First-principles data

Sr3RuRh5P6 [C2] by r²SCAN -> volume per atom 18.4 Å^3/atom